DFT results

Compound & Symmetry & System & Theory & Result \\
\hline
orthorhombic AtO$_2$U & Cmcm & - & r²SCAN+rVV10 & hole mass (along a) 0.41 m_e; hole mass (along c) 3.3 m_e; hole mass (along b) 4.7 m_e \\
trigonal Au$_2$MgSrZn$_2$ & P$\bar{3}$m1 & - & r²SCAN & quadrupole coupling size (Mg) 3.43 MHz; highest NQR line (Mg) 1.03 MHz; field gradient Vzz (Zn) 6.14 ×10²¹ V/m²; field gradient's asymmetry (Zn) 0.00; quadrupole coupling size (Zn) 18.1 MHz; highest NQR line (Zn) 5.44 MHz \\
tetragonal Ag$_4$Ca$_5$Ge & P4/mmm & - & r²SCAN & electrons per atom (filled shells, Ag 4d) 9.9; band centre from the Fermi level (filled shells, Ag 4d) -5.04 eV; electrons per atom (filled shells, Ge 4s) 1.8; band centre from the Fermi level (filled shells, Ge 4s) -8.07 eV; electrons per atom (filled shells, Ge 4p) 3.7; band centre from the Fermi level (filled shells, Ge 4p) -1.80 eV \\
rock-salt BiNp & - & - & r²SCAN+rVV10 & states at the Fermi level 0.18 per eV per atom \\
orthorhombic Mo$_4$NbRu & Cmmm & - & PBEsol & lowest optical phonon at the zone centre (negative if imaginary) 127.6 cm⁻¹; electron-phonon coupling constant λ 0.813; electrons' mean free path at 300 K 3.780 nm \\
monoclinic Cl$_6$CuRa$_2$ & P2$_1$/c & - & r²SCAN+U+rVV10 & mean Bader basin volume (Ra) 29.7 Å³; mean Bader basin volume (Cu) 11.0 Å³; mean Bader basin volume (Cl) 31.2 Å³ \\
orthorhombic Li$_2$SiTe$_3$ & Cmc2$_1$ & - & r²SCAN+rVV10 & volume 29.4 Å³ per atom \\
cubic AsIn$_4$P$_3$ & Pm$\bar{3}$m & +2% uniaxial deformation along [110] & HSE06 & energy relative to the unstrained cell 2.116 meV/atom; uniaxial stress, positive in tension 1.597 GPa \\
CuIn2AsS2 & I-4m2 & interstitial H & the study of a defect in HSE06 (with r²SCAN's lattice and size correction) & formation energy of interstitial H⁺ at the valence-band top, from H2 gas, by HSE06 0.70 eV \\
orthorhombic YSi(010) covered by body-centered tetragonal In(101), lattice match 2 & - & - & r²SCAN+rVV10 & work of separation 1.59 J/m²; shortest distance across 3.17 Å; contact potential 1.52 eV \\
Y3InO6 & Cmc21 & holes & HSE06 with spin–orbit coupling & Seebeck coefficient at 300 K (doping 1e+18 per cm³) 709 μV/K; Seebeck coefficient at 300 K (doping 1e+19 per cm³) 510 μV/K; Seebeck coefficient at 300 K (doping 1e+20 per cm³) 313 μV/K; Seebeck coefficient at 300 K (doping 1e+21 per cm³) 127 μV/K \\
rhombohedral BiBrSr$_2$ & R$\bar{3}$m & - & r²SCAN+rVV10 & electrons per atom (filled shells, Bi 6s) 1.8; band centre from the valence band top (filled shells, Bi 6s) -9.51 eV; electrons per atom (filled shells, Bi 6p) 5.0; band centre from the valence band top (filled shells, Bi 6p) -0.88 eV; electrons per atom (filled shells, Br 4p) 5.7; band centre from the valence band top (filled shells, Br 4p) -4.85 eV \\